Calculated properties

r2SCAN+rVV10 with HSE06 band edges predicts that Ni replacing Ga in GaPoBr in P21/c (remark: further charges may be stable) has a zero-phonon line for electron capture in charge state 0 of 1.48 eV, a dFC (electron capture, initial charge state 0) of 0.42 eV, a ⟨ħω⟩ (e⁻ capture, initial q = 0) of 14 meV, a lower bound on the Huang–Rhys factor S for electron capture in charge state 0 of 29.9, a classical activation energy for non-radiative electron capture by a centre of charge 0 of 0.67 eV and an Eem (radiative e⁻ capture, initial charge 0) of 1.06 eV.

DFT (r2SCAN) predicts that Na3LiP2O7 in C2221 has a main component Vzz of the EFG tensor at Li of 0.067 ×10²¹ V/m², a (Vxx − Vyy)/Vzz at the Li site of 0.36, a magnitude of CQ(Li) of 0.065 MHz, a highest zero-field quadrupole resonance frequency of the Li nuclei of 0.033 MHz, a main component Vzz of the EFG tensor at P of 6.43 ×10²¹ V/m² and a (Vxx − Vyy)/Vzz at the P site of 0.11.

DFT (r2SCAN) predicts that Sc6MnCo2 in Immm has a number of electrons in occupied 3d states per Sc atom of 1.9, a scandium 3d band centre (filled states only, Fermi level at zero) of -1.38 eV, a number of electrons in occupied 3d states per Mn atom of 5.5, a manganese 3d band centre (filled states only, Fermi level at zero) of -3.37 eV, a number of electrons in occupied 3d states per Co atom of 8.0 and a cobalt 3d band centre (filled states only, Fermi level at zero) of -1.88 eV.

hybrid DFT (HSE06) predicts that Ca4Mg4Sn3Ge in I4mm has a Voigt–Reuss–Hill shear modulus of 32.47 GPa, a Young's modulus E in the Hill approximation of 77.93 GPa, a max. Γ phonon freq. (computed cell) of 279.5 cm^-1, a formation energy referenced to the P4/nmm phases of CaMgSn and CaMgGe of 9.411 meV/atom, a ν_VRH of 0.200 and a polycrystalline longitudinal sound velocity of 4.934 km/s.

revTPSS predicts that nickeline (NiAs) in P63/mmc (+1.5% biaxial strain in the (10-10) plane) has a theoretical bandgap energy of 0.00 eV. Measurements on unstrained NiAs (niccolite, P63/mmc) find a band gap of 0 eV (metallic, no gap).

HSE03 gives potassium manganese trichloride in P4/mbm (remark: not the ground state) a highest spin magnetic moment among all atomic sites of 4.599 μB. Experiment gives KMnCl3 (β, Pnma) an ordered moment of 3.78 μB (for Mn, spiral magnetic structure).

DFT (r2SCAN) gives YScPd2Al4 in Amm2 a free-carrier plasma frequency of 3.76 eV, a Fermi velocity vF (rms) of 4.71 ×10⁵ m/s, a ρλ of 18.0 ×10⁻¹⁶ Ω m², a ħω_p,min of 2.82 eV, a plasma frequency along the direction where it is highest of 4.54 eV and a best-axis ρλ of 12.9 ×10⁻¹⁶ Ω m².

r2SCAN+U gives YMnW2O8 in P1 a shear modulus μ of 42.2 GPa, an elastic modulus (E) of 111 GPa, a Poisson ratio (ν) of 0.32, a density ρ of 7.05 g cm⁻³, a bulk modulus (K) of 88.0 GPa and a universal anisotropic index of 2.0.

r2SCAN+rVV10 predicts that P63/mmc C (0001) grown on Pmc21 InGaN2 (010) [wurtzite (10-10)] (remark: this method failed a lab check: work of separation) has a work of separation W_sep of 0.44 J m-2.

DFT (r2SCAN) gives Mn2CrGeS6 in R3 a C11 of 138 GPa, a C12 of 59.8 GPa, a C13 of 56.5 GPa, a C33 of 127 GPa, a C44 of 39.8 GPa and a C14 of -5.3 GPa.

r2SCAN+rVV10 gives BaMnSb2 in I4/mmm an absolute value of the spin moment μS at the Mn site (SOC included) of 4.16 μB.

HSE06 + spin-orbit coupling gives hole-type charge carriers in h-gallium monotelluride a Seebeck coefficient α for a doping density of 1e+18/cm³ at 600 K of 450 uV/K, a Seebeck coefficient α for a doping density of 1e+19/cm³ at 600 K of 258 uV/K and a Seebeck coefficient α for a doping density of 1e+20/cm³ at 600 K of 99 uV/K.

r2SCAN shifted to the HSE06 gap gives SrRhF6 in R-3 a long-wavelength refractive index of 1.75, an ε_inf of 3.06, a birefringence Δn at long wavelengths of 0.118, a birefringence value (Δn) at λ = 589 nm of 0.208 and a direct absorption edge (α = 1 μm⁻¹) of 2.32 eV.

WC predicts that thallium(I) hexafluoroantimonate in R-3m (+4.5% shear strain between [1-100] and [11-20]) has a theoretical lowest direct band-gap energy E_dir of 4.630 eV.

r2SCAN+rVV10 shifted to the HSE06 gap predicts that ordered CdBr1.5Cl0.5 in Pm has a direct absorption edge (α = 1 μm⁻¹) of 4.31 eV, a theoretical onset–gap separation (E_onset − E_gap) of 0.23 eV, a direct absorption edge (α = 10 μm⁻¹) of 5.11 eV, a direct optical absorption coefficient α at λ = 589 nm of 0.00 per μm and an ideal PCE at 0.5 μm absorber thickness (direct transitions only) of 0.0 %.

r2SCAN with HSE06 band edges predicts that Co replacing Sn in chalcopyrite MgSnP2 has a zero-phonon energy for hole capture at a centre of charge -2 of 1.26 eV, a reorganization energy for hole capture by the q = -2 defect of 0.13 eV, a photoluminescence peak energy for radiative recombination of a valence-band hole with the defect in charge state -2 of 1.13 eV and a full width at half maximum of the emission band at room temperature for hole capture at charge -2 of 0.19 eV.